Calculated properties

Crystal, Space group, Case, Theory, Result
NbWS4, P2/m, -, SCAN+rVV10, density of states within about 0.4 eV of the Fermi level 0.448 states/eV per atom
LaMn2GeSi, I4mm, "Cr substituting for Mn, 1 in 10", GGA-PBEsol, density of states within about 0.4 eV of the Fermi level 0.743 states/eV per atom; spin polarisation near the Fermi level -18.01 %; net spin moment of the cell 17.36 μB; largest spin moment on one atom 1.916 μB
RhSn2, I4/mcm, -, HSE06, density of states within about 0.4 eV of the Fermi level 0.324 states/eV per atom
GeSi7, R-3m, "Al substituting for Si (next to 6 Si), 1 in 28", r²SCAN, density of states within about 0.4 eV of the Fermi level 0.452 states/eV per atom
AgCu2I4, "P-42m, no. 111", -, vdW-DF3-opt1, density of states within about 0.4 eV of the Fermi level 0.774 states/eV per atom
Ag2Cu, "C2/m, no. 12", -, GGA-PBEsol, density of states within about 0.4 eV of the Fermi level 0.293 states/eV per atom
YCo2Si2, "I4/mmm, no. 139", "neutral Co_Si defect, simulation box of 25 atoms", LDA, density of states within about 0.4 eV of the Fermi level 0.701 states/eV per atom
Hf2Ta3V2C7, "R3m, no. 160", "P_C defect (site 3 of 7), 4.76% P doping", HSE12s, density of states within about 0.4 eV of the Fermi level 0.238 states/eV per atom
MnCo2, "Fmmm, no. 69", -, SCAN, density of states within about 0.4 eV of the Fermi level 0.764 states/eV per atom; spin polarisation near the Fermi level -19.21 %; largest spin moment on one atom 2.802 μB
Cu3AuLi16, "I4/m, no. 87", -, GGA-PBEsol, density of states within about 0.4 eV of the Fermi level 0.377 states/eV per atom; energy of mixing from AuLi4 and CuLi4 in the I4/m structure 0.299 meV/atom
ordered Hf2In0.5Ga0.5N, "P-6m2, no. 187", "C_N defect, 1 out of 8", GGA-PBEsol, density of states within about 0.4 eV of the Fermi level 0.326 states/eV per atom
Zr3Co2PtAl3, "P-62m, no. 189", "Rh_Co defect, 1 out of 6", optB88-vdW, density of states within about 0.4 eV of the Fermi level 0.592 states/eV per atom